DFT results

## monoclinic C17H15ClO2 [P2_1, #4]
r2SCAN+rVV10 results
electrons per atom (filled shells, C 2p): 2.8
band centre from the valence band top (filled shells, C 2p): -5.17 eV
electrons per atom (filled shells, H 1s): 0.7
band centre from the valence band top (filled shells, H 1s): -5.96 eV
electrons per atom (filled shells, O 2p): 4.5
band centre from the valence band top (filled shells, O 2p): -4.02 eV

## Pa(SeO3)2F [C2/c]
r2SCAN with spin–orbit coupling results
valence spin splitting: 0.00 meV
valence spin splitting coefficient α: 0.00 eV Å
conduction spin splitting: 0.00 meV
conduction spin splitting coefficient α: 0.00 eV Å

## W0.75Mo0.25Se2/PtSe2 van der Waals heterostructure
HSE06 with r2SCAN's spin-orbit shift results
calculated lower sheet's gap: 1.74 eV
calculated upper sheet's gap: 1.74 eV

## tetragonal Ta-V-Mn compound TaV2Mn3 [P4/mmm, #123]
r²SCAN results
formation energy: -0.2 eV per atom

## monoclinic thallium uranium bromide Tl5U2Br12 [C2/m, #12]
r2SCAN+U results
sizes of spin moments (with spin-orbit coupling, U): 2.21 μB
net spin moment (with spin-orbit coupling): 4.76 μB per formula unit

## rhombohedral yttrium manganese sulfide YMn4S8 [R-3m, #166]
r²SCAN results
bulk modulus: 50 GPa

## triclinic scandium copper oxide Sc3CuO6 [P-1, #2], +3% biaxial strain in the (010) plane, other dimensions held
r²SCAN results
remark: without LO-TO splitting
highest zone-center phonon frequency: 647 cm⁻¹

## cubic ordered CsBa0.25Ca0.75F3 [Im-3m, #229]
r²SCAN results
mean Bader charge (Cs): 0.91 e
mean Bader charge (Ba): 1.68 e
mean Bader charge (Ca): 1.67 e
mean Bader charge (F): -0.86 e

## beta-Ga2O3 [C2/m, #12], vacancy–Ge complex (v_Ga–Ge_Ga)
PBE0 results
metastable transition level above valence band (0/-1): 2.02 eV
metastable transition level above valence band (-1/-2): 1.94 eV

## tetragonal Fe-Pt-Ni compound Fe3Pt2Ni7 [P-4m2, #115]
MACE-MPA-0 (machine-learned potential) results
formation energy: -0.1 eV per atom

## tetragonal ordered In0.5Al0.5Sb [I-42d, #122]
r²SCAN results
energy of the cheapest swap of two unlike atoms: 0.10 eV

## Mo0.381W0.619S2 [P6_3/mmc, #194], random alloy
r2SCAN+rVV10 results
mixing energy: -1.6 meV/atom
interaction parameter: -0.020 eV per shared site
density: 6.56 g/cm³
volume above Vegard's law: 0.0 %

## Li2MgRhO4 [P2/m]
r²SCAN results
magnetisation: 0.16 T
spin polarisation at Fermi level: -99 %

## LaY(AsO4)2 [I-4], at 300 K
r²SCAN results
lattice thermal conductivity within one 100 nm grain (a): 4.9 W/(m K)
lattice thermal conductivity within one 100 nm grain (b): 4.9 W/(m K)
lattice thermal conductivity within one 100 nm grain (c): 3.3 W/(m K)

## cubic Ti-Ta-Mo-Co compound TiTaMoCo (110) [F-43m, #216], 8.7 Å film
GGA-PBEsol results
surface energy: 2.7 J/m²

## monoclinic AuLa4Se2S [P2/m, #10]
r2SCAN+rVV10 results
unscreened plasma energy of free electrons: 2.70 eV
least unscreened plasma energy over polarisations: 2.23 eV
lowest plasmon: 11.78 eV
plasmonic quality −ε1/ε2 at 633 nm: 0.58
sunlight absorbed by an opaque piece: 53 %
daylight through a 10 nm film: 69 %

## tetragonal Ta-Au-Al compound TaAuAl2 [P4/mmm, #123]
r²SCAN results
elastic constant (C11): 258 GPa
elastic constant (C12): 138 GPa
elastic constant (C13): 110 GPa
elastic constant (C33): 238 GPa
elastic constant (C44): 73.1 GPa
elastic constant (C66): 107 GPa

## monoclinic NaPtS2O8 [C2/m, #12]
HSE06 results
calculated least direct gap: 2.78 eV

## BaGe2O5 [Cmce]
phonons at Γ and the response to a field (r2SCAN+rVV10) results
static permittivity, as AMSET was given it: 12.9
polar phonon's effective energy: 54 meV

## monoclinic ZrO2 [P2_1/c, #14], Hf–Al complex (Hf_Zr–Al_Zr)
HSE06 results
remark: the host may rearrange around Al_Zr–Hf_Zr(+1)
transition level above valence band (+1/0): 0.54 eV
transition level below conduction band (+1/0): 4.67 eV

## orthorhombic strontium copper oxide Sr2Cu3O5 [Cmmm, #65]
HSE06 results
sizes of the largest moments within atomic spheres (Cu): 0.67 μB

## triclinic BiSb3P4Se4 [P1, #1]
r2SCAN+D3(BJ) results
remark: without LO-TO splitting
highest zone-center phonon frequency: 413 cm⁻¹

## orthorhombic Rb2MoO6Se [Pnma, #62], at 300 K
r²SCAN results
lattice thermal conductivity: 0.76 W/(m K)
isotopically pure lattice thermal conductivity: 0.78 W/(m K)
lattice thermal conductivity in 100 nm grains: 0.72 W/(m K)
lattice thermal diffusivity: 0.41 mm²/s
isochoric heat capacity: 1.87 MJ/(m³ K)

## monoclinic actinium silver nickel oxide Ac2AgNiO6 [P2_1/c, #14]
r2SCAN+U results
calculated band gap: 0.0 eV

## orthorhombic cesium selenide Cs2Se3 [Cmc2_1, #36]
optB86b-vdW results
density: 4.58 g/cm³
energy above competing phases: -31 meV/atom

## Na2Mn2(C2O4)(SO3)2·2H2O [C2/c]
r2SCAN+U+rVV10 shifted to the HSE06 gap results
refractive index at long wavelengths: 1.63
electronic permittivity: 2.66
refractive index at 589 nm: 1.65
birefringence at long wavelengths: 0.084
birefringence at 589 nm: 0.091
Abbe number: 46

## monoclinic Y-Pd-Sn compound YPd4Sn [C2/m, #12]
r²SCAN results
unscreened plasma energy of free electrons: 4.10 eV
least unscreened plasma energy over polarisations: 3.75 eV
plasmonic quality −ε1/ε2 at 633 nm: 0.23
sunlight absorbed by an opaque piece: 42 %
daylight through a 10 nm film: 32 %
width of hyperbolic range: 0.00 eV

## trigonal GaInTeO6 [P-31c, #163], holes
r2SCAN with spin–orbit coupling results
remark: The holes are so heavy that they may hop rather than move in bands, which the calculation assumes
Seebeck coefficient at 300 K (doping 1e+18 per cm³): 823 μV/K
Seebeck coefficient at 300 K (doping 1e+19 per cm³): 625 μV/K
Seebeck coefficient at 300 K (doping 1e+20 per cm³): 427 μV/K
Seebeck coefficient at 300 K (doping 1e+21 per cm³): 232 μV/K

## H8Ni3P2O12 [P21/c]
PBEsol+DMFT results
calculated band gap: 5.7 eV

## Ca2Ge(001)/SrMg2As2(10-11) heterojunction
r2SCAN+rVV10 with HSE06 band edges results
valence offset (film less substrate): 1.28 eV
conduction offset (film less substrate): 0.120 eV

## orthorhombic AgPdMg2GeSb [I2_12_12_1, #24]
r2SCAN+rVV10 results
least plasma energy over polarisations: 4.70 eV
ratio of the second-greatest to the greatest of the three principal plasma energies: 1
share of sunlight that a flat surface absorbs: 37 %
transmittance of daylight through a film 10 nm thick: 76 %
plasmonic quality −ε1/ε2 at 633 nm: 1.23
reflectance at 633 nm: 58 %

## triclinic Sr3Si2B6O16 [P-1, #2], holes
HSE06 with spin–orbit coupling results
remark: The holes are so heavy that they may hop rather than move in bands, which the calculation assumes
highest power factor over relaxation time (300 K): 8.6 ×10¹⁰ W/(m K² s)
highest power factor over relaxation time (600 K): 9.6 ×10¹⁰ W/(m K² s)
highest power factor over relaxation time (900 K): 8.7 ×10¹⁰ W/(m K² s)